Calculated properties

Crystal  Symmetry  Functional  Result
monoclinic Li2AgI3  No. 9  r2SCAN+rVV10  E_above_hull 10 meV atom⁻¹; E_coh 2.79 eV/atom; volumetric mass density 4.25 g/cm3; formation energy with SOC -0.974 eV/atom
monoclinic Ca2Te2O7  No. 8  r2SCAN  E_above_hull 64 meV atom⁻¹; E_coh 4.58 eV/atom; volumetric mass density 4.66 g/cm3; formation energy with SOC -1.968 eV/atom
orthorhombic RbBaBr3  No. 62  r2SCAN+rVV10  E_above_hull 20 meV atom⁻¹; E_coh 3.81 eV/atom; volumetric mass density 4.13 g/cm3
Mg5FeO6  C2/m  r2SCAN+U  E_above_hull 10 meV atom⁻¹; volumetric mass density 4.00 g/cm3